Simulation summary

Within DFT-r2SCAN, FeAs (P4/nmm) is found to have a magnetic moment per formula unit of 0.00 μB.